First-principles data

r2SCAN predicts that Sr3CaCu in P21/m has a copper 3d occupation number per atom of 9.9 and an E_F-referenced center of mass of the occupied Cu 3d partial DOS of -2.92 eV.

r2SCAN gives V2GeC in P63/mmc a vanadium 3d occupation number per atom of 3.9, an E_F-referenced center of mass of the occupied V 3d partial DOS of -2.83 eV, a germanium 4s occupation number per atom of 1.4, an E_F-referenced center of mass of the occupied Ge 4s partial DOS of -9.19 eV, a germanium 4p occupation number per atom of 2.9 and an E_F-referenced center of mass of the occupied Ge 4p partial DOS of -3.89 eV.

r2SCAN predicts that CuMg3Sn2S8 in Imm2 has a copper 3d occupation number per atom of 9.6, an E_F-referenced center of mass of the occupied Cu 3d partial DOS of -2.01 eV, a tin 5s occupation number per atom of 1.2, an E_F-referenced center of mass of the occupied Sn 5s partial DOS of -8.00 eV, a tin 5p occupation number per atom of 2.0 and a sulfur 3p occupation number per atom of 5.0.

r2SCAN predicts that tetragonal La2In3 in P4/mbm, No. 127 has a lanthanum 5d occupation number per atom of 2.0, an E_F-referenced center of mass of the occupied La 5d partial DOS of -1.53 eV, a lanthanum 4f occupation number per atom of 0.1, an E_F-referenced center of mass of the occupied La 4f partial DOS of -0.99 eV, an indium 5s occupation number per atom of 1.1 and an E_F-referenced center of mass of the occupied In 5s partial DOS of -5.47 eV.

r2SCAN predicts that tetragonal Zr4IrPt in P4/mcc, No. 124 has a zirconium 4d occupation number per atom of 3.0, an E_F-referenced center of mass of the occupied Zr 4d partial DOS of -1.77 eV, an iridium 5d occupation number per atom of 7.9, an E_F-referenced center of mass of the occupied Ir 5d partial DOS of -3.38 eV, a platinum 5d occupation number per atom of 8.9 and an E_F-referenced center of mass of the occupied Pt 5d partial DOS of -4.17 eV.

r2SCAN predicts that tetragonal La2Pd3AlSn4 in P-4m2, No. 115 has an aluminum 3p occupation number per atom of 2.1, an E_F-referenced center of mass of the occupied Al 3p partial DOS of -3.80 eV, a tin 5s occupation number per atom of 1.3, an E_F-referenced center of mass of the occupied Sn 5s partial DOS of -7.83 eV, a tin 5p occupation number per atom of 2.8 and an E_F-referenced center of mass of the occupied Sn 5p partial DOS of -3.05 eV.

r2SCAN predicts that tetragonal MgNbZn6 in P4/mmm, No. 123 has a niobium 4d occupation number per atom of 5.4, an E_F-referenced center of mass of the occupied Nb 4d partial DOS of -1.76 eV, a zinc 3d occupation number per atom of 10 and an E_F-referenced center of mass of the occupied Zn 3d partial DOS of -7.39 eV.

r2SCAN predicts that ScMn2 in Cmcm has a scandium 3d occupation number per atom of 2.0, an E_F-referenced center of mass of the occupied Sc 3d partial DOS of -1.44 eV, a manganese 3d occupation number per atom of 5.7 and an E_F-referenced center of mass of the occupied Mn 3d partial DOS of -2.90 eV.

r2SCAN gives hexagonal CaLaNi4Sn2 in P-6m2, No. 187 a lanthanum 5d occupation number per atom of 2.1, an E_F-referenced center of mass of the occupied La 5d partial DOS of -2.45 eV, a lanthanum 4f occupation number per atom of 0.2, an E_F-referenced center of mass of the occupied La 4f partial DOS of -1.67 eV, a nickel 3d occupation number per atom of 9.0 and an E_F-referenced center of mass of the occupied Ni 3d partial DOS of -1.74 eV.

r2SCAN predicts that cubic Fe2VGe in Fm-3m, No. 225 has an iron 3d occupation number per atom of 7.0, an E_F-referenced center of mass of the occupied Fe 3d partial DOS of -2.42 eV, a vanadium 3d occupation number per atom of 4.0, an E_F-referenced center of mass of the occupied V 3d partial DOS of -2.60 eV, a germanium 4s occupation number per atom of 1.4 and an E_F-referenced center of mass of the occupied Ge 4s partial DOS of -10.56 eV.

r2SCAN predicts that orthorhombic ZrNbMo in Imma, No. 74 has a zirconium 4d occupation number per atom of 2.9, an E_F-referenced center of mass of the occupied Zr 4d partial DOS of -1.23 eV, a niobium 4d occupation number per atom of 4.3, an E_F-referenced center of mass of the occupied Nb 4d partial DOS of -1.68 eV, a molybdenum 4d occupation number per atom of 5.3 and an E_F-referenced center of mass of the occupied Mo 4d partial DOS of -1.80 eV.

r2SCAN+rVV10 predicts that Pb2As3O6Cl in Pnma has an arsenic 4p occupation number per atom of 1.7, an occupied As 4p band center relative to the valence band maximum of -3.93 eV, an oxygen 2p occupation number per atom of 4.9, an occupied O 2p band center relative to the valence band maximum of -3.33 eV, a chlorine 3p occupation number per atom of 5.6 and an occupied Cl 3p band center relative to the valence band maximum of -1.59 eV.

r2SCAN gives tetragonal La2Rh4GeAs3 in P-4m2, No. 115 an arsenic 4p occupation number per atom of 3.4 and an E_F-referenced center of mass of the occupied As 4p partial DOS of -4.25 eV.

r2SCAN predicts that hexagonal Hf3Mo3AsP2 in P-62m, No. 189 has an arsenic 4p occupation number per atom of 3.3, an E_F-referenced center of mass of the occupied As 4p partial DOS of -5.11 eV, a phosphorus 3p occupation number per atom of 3.6 and an E_F-referenced center of mass of the occupied P 3p partial DOS of -4.54 eV.

r2SCAN gives Y5InSi2 in I4/mcm a silicon 3p occupation number per atom of 3.1 and an E_F-referenced center of mass of the occupied Si 3p partial DOS of -2.36 eV.

r2SCAN predicts that tetragonal Ni3Pt12Zn in P4/mmm, No. 123 has a nickel 3d occupation number per atom of 8.7, an E_F-referenced center of mass of the occupied Ni 3d partial DOS of -1.99 eV, a platinum 5d occupation number per atom of 9.0, an E_F-referenced center of mass of the occupied Pt 5d partial DOS of -3.58 eV, a zinc 3d occupation number per atom of 10 and an E_F-referenced center of mass of the occupied Zn 3d partial DOS of -7.25 eV.

r2SCAN predicts that orthorhombic V2FeCo2 in Cmc21, No. 36 has a vanadium 3d occupation number per atom of 4.0, an E_F-referenced center of mass of the occupied V 3d partial DOS of -2.21 eV, an iron 3d occupation number per atom of 6.8, an E_F-referenced center of mass of the occupied Fe 3d partial DOS of -2.57 eV, a cobalt 3d occupation number per atom of 7.8 and an E_F-referenced center of mass of the occupied Co 3d partial DOS of -2.69 eV.

r2SCAN+rVV10 gives rhombohedral CsRbPdH2 in R3m, No. 160 a cesium 5p occupation number per atom of 6.0, an occupied Cs 5p band center relative to the valence band maximum of -8.58 eV, a rubidium 4p occupation number per atom of 6.0, an occupied Rb 4p band center relative to the valence band maximum of -11.34 eV, a palladium 4d occupation number per atom of 9.6 and an occupied Pd 4d band center relative to the valence band maximum of -0.78 eV.

r2SCAN predicts that orthorhombic HfNb2C2 in Immm, No. 71 has a hafnium 5d occupation number per atom of 2.9, an E_F-referenced center of mass of the occupied Hf 5d partial DOS of -2.89 eV, a niobium 4d occupation number per atom of 4.0, an E_F-referenced center of mass of the occupied Nb 4d partial DOS of -3.12 eV, a carbon 2p occupation number per atom of 3.2 and an E_F-referenced center of mass of the occupied C 2p partial DOS of -4.06 eV.

r2SCAN predicts that monoclinic Ca5Ga4 in C2/m, No. 12 has a gallium 4s occupation number per atom of 1.4, an E_F-referenced center of mass of the occupied Ga 4s partial DOS of -5.87 eV, a gallium 4p occupation number per atom of 3.1 and an E_F-referenced center of mass of the occupied Ga 4p partial DOS of -1.45 eV.

r2SCAN predicts that triclinic NaSb5O8 in P-1, No. 2 has an antimony 5s occupation number per atom of 1.5, an occupied Sb 5s band center relative to the valence band maximum of -6.27 eV, an antimony 5p occupation number per atom of 1.6, an occupied Sb 5p band center relative to the valence band maximum of -3.56 eV, an oxygen 2p occupation number per atom of 5.0 and an occupied O 2p band center relative to the valence band maximum of -3.16 eV.

r2SCAN+U+rVV10 gives rhombohedral CsCr(NH3)6(ClO4)2Cl2 in R-3, No. 148 a nitrogen 2p occupation number per atom of 4.3, an occupied N 2p band center relative to the valence band maximum of -4.64 eV, a hydrogen 1s occupation number per atom of 0.4, an occupied H 1s band center relative to the valence band maximum of -5.82 eV, a chlorine 3p occupation number per atom of 3.5 and an occupied Cl 3p band center relative to the valence band maximum of -1.26 eV.

r2SCAN predicts that Li3AsO4 in Pmn21 has an arsenic 4s occupation number per atom of 0.5, an occupied As 4s band center relative to the valence band maximum of -7.39 eV, an arsenic 4p occupation number per atom of 1.2, an occupied As 4p band center relative to the valence band maximum of -3.91 eV, an oxygen 2p occupation number per atom of 5.1 and an occupied O 2p band center relative to the valence band maximum of -1.60 eV.

r2SCAN gives ScTi2Fe9 in R-3m a scandium 3d occupation number per atom of 1.9, an E_F-referenced center of mass of the occupied Sc 3d partial DOS of -1.97 eV, a titanium 3d occupation number per atom of 2.9, an E_F-referenced center of mass of the occupied Ti 3d partial DOS of -1.86 eV, an iron 3d occupation number per atom of 6.8 and an E_F-referenced center of mass of the occupied Fe 3d partial DOS of -2.41 eV.

r2SCAN+rVV10 predicts that triclinic C13H19NO2 in P-1, No. 2 has a carbon 2p occupation number per atom of 2.9, an occupied C 2p band center relative to the valence band maximum of -5.37 eV, a hydrogen 1s occupation number per atom of 0.7, an occupied H 1s band center relative to the valence band maximum of -5.63 eV, an oxygen 2p occupation number per atom of 4.6 and an occupied O 2p band center relative to the valence band maximum of -3.81 eV.

r2SCAN predicts that orthorhombic Sc5GeBi2 in Pnma, No. 62 has a scandium 3d occupation number per atom of 1.9, an E_F-referenced center of mass of the occupied Sc 3d partial DOS of -1.63 eV, a germanium 4s occupation number per atom of 1.5, an E_F-referenced center of mass of the occupied Ge 4s partial DOS of -8.76 eV, a germanium 4p occupation number per atom of 3.5 and an E_F-referenced center of mass of the occupied Ge 4p partial DOS of -2.39 eV.

r2SCAN+rVV10 gives monoclinic KCuInCl5 in C2/c, No. 15 an indium 5p occupation number per atom of 1.4, a chlorine 3p occupation number per atom of 5.5 and an occupied Cl 3p band center relative to the valence band maximum of -3.68 eV.

r2SCAN predicts that orthorhombic RhUS3 in Pnma, No. 62 has a rhodium 4d occupation number per atom of 8.0, an E_F-referenced center of mass of the occupied Rh 4d partial DOS of -3.03 eV, a uranium 6d occupation number per atom of 2.3, a uranium 5f occupation number per atom of 3.0, an E_F-referenced center of mass of the occupied U 5f partial DOS of -1.05 eV and a sulfur 3p occupation number per atom of 4.4.

r2SCAN+rVV10 predicts that monoclinic YAlSe3 in Pm, No. 6 has an yttrium 4d occupation number per atom of 1.8, an aluminum 3p occupation number per atom of 1.7, a selenium 4p occupation number per atom of 4.6 and an occupied Se 4p band center relative to the valence band maximum of -1.95 eV.

r2SCAN+rVV10 gives C25H32N2O7 in P1 a nitrogen 2p occupation number per atom of 3.3 and an occupied N 2p band center relative to the valence band maximum of -4.51 eV.

r2SCAN gives orthorhombic CaYPt2Ga4 in Amm2, No. 38 an yttrium 4d occupation number per atom of 2.1, an E_F-referenced center of mass of the occupied Y 4d partial DOS of -2.72 eV, a platinum 5d occupation number per atom of 9.0, an E_F-referenced center of mass of the occupied Pt 5d partial DOS of -3.64 eV, a gallium 4s occupation number per atom of 1.2 and an E_F-referenced center of mass of the occupied Ga 4s partial DOS of -6.62 eV.

r2SCAN+rVV10 gives C9H7N3OS in P-1 a nitrogen 2p occupation number per atom of 3.8, an occupied N 2p band center relative to the valence band maximum of -4.57 eV, a sulfur 3p occupation number per atom of 3.8 and an occupied S 3p band center relative to the valence band maximum of -3.18 eV.